[r²SCAN+rVV10] hexagonal Sr₅Bi₃N (P6₃/mcm): net magnetic moment = 0.00 μB/formula unit
[DFT (r2SCAN)] monoclinic CaSmHf₈C₃N₇ (P2/m) (remark: 4f moments left out): net moment = 0.00 μB/formula unit
[hybrid DFT (HSE06)] cubic AgIn₅S₈ (F-43m): total spin moment = 0.00 μB/formula unit
[DFT (r2SCAN)] trigonal Zr₄Tl₂C₂N (P-3m1) (remark: the magnetic order is undecided): total magnetic moment = 0.55 μB per formula unit
[hybrid DFT (HSE06)] cubic NaCrF₆ (Fm-3m) (remark: another spin order may be lower): total magnetic moment = 1.00 μB/formula unit
[hybrid DFT (HSE06)] orthorhombic Ba₂In₂O₅ (Ima2): total spin moment per formula unit = 0.00 μB
[DFT (r2SCAN)] tetragonal Fe₂SiS₄ (P-42m): total spin moment = 0.00 μB per formula unit
[DFT (r2SCAN)] cubic Ca₂MgOsO₆ (Fm-3m) (remark: another spin order may be lower): total magnetic moment per formula unit = 2.0 μB
[DFT (r2SCAN)] orthorhombic UWO₅ (P222₁): total spin moment = 0.00 μB/formula unit
[DFT (r2SCAN)] rhombohedral AgSc₂Te₄ (R-3m): magnetic moment = 0.00 μB per formula unit
[DFT (LDA)] cubic ZrRuFeAl (F-43m): total spin moment = 0.48 μB/formula unit
[DFT (r2SCAN)] tetragonal Bi₂Nb₈O₇ (I4/mmm): magnetic moment per formula unit = 0.00 μB
[DFT (r2SCAN)] La2CuTi3O10 (I-4m2): total magnetic moment = 0.00 μB per formula unit
[DFT (LDA)] cubic Cs₂KMoF₆ (Fm-3m): net magnetic moment = 3.0 μB per formula unit
[DFT (r2SCAN)] CoPdP (P4/nmm): net moment per formula unit = 0.00 μB
[DFT (r2SCAN)] orthorhombic ScAlC (Cmcm): total spin moment = 0.00 μB per formula unit
[DFT (r2SCAN)] triclinic Na₂FeO₃ (P-1): magnetic moment = 0.00 μB/formula unit
[DFT-PBEsol] LuHf2Ir3Co3In3 (Imm2) (remark: not the ground state): total magnetic moment = 2.12 μB per formula unit
[DFT (r2SCAN)] Mo3Mn2Ru4Zn2Al (I4/mmm) (remark: the magnetic order is undecided): total spin moment = 2.96 μB per formula unit
[DFT (r2SCAN)] monoclinic Ca₄SnBi₄ (Pc): net magnetic moment = 0.00 μB/formula unit
[PBE+rVV10L] cubic NiO (Fm-3m) (remark: not the ground state): total magnetic moment per formula unit = 1.81 μB
[DFT (r2SCAN)] tetragonal Ti₂InAl (P4/mmm): magnetic moment = 0.00 μB/formula unit
[r²SCAN+U] K4MnNp3O12 (Im-3m): total spin moment = 0.00 μB per formula unit
[DFT (r2SCAN)] hexagonal DyAuGe (P6₃mc) (remark: 4f moments left out): net magnetic moment = 0.00 μB/formula unit